Calculated properties

Ti12C3ON2 (Cmm2) / r2SCAN / cell volume V 455.7 Å³ / number of atoms in the cell 36
rock-salt CaTe / r2SCAN / cell volume V 260.8 Å³ / number of atoms in the cell 8
Tl2H2I3Br (Fmm2) / HISS / cell volume V 1063 Å³ / number of formula units Z 4
BiSb3Se3 (R-3m) / rVV10 / cell volume V (hexagonal axes) 1273 Å³ / number of atoms in the cell 42